## Cr₂TiO₅ [#63], absolute temperature 600 K
r²SCAN+U results
cubic forces at classical thermal displacements percent of harmonic: 19
four phonon percent of heat carrying phonons scattering: 7
tunnelling percent of conductivity: 6

## Ba₃Hf₂O₇ [#139], absolute temperature 300 K
r2SCAN results
cubic forces at classical thermal displacements percent of harmonic: 14
four phonon percent of heat carrying phonons scattering: 16
tunnelling percent of conductivity: 9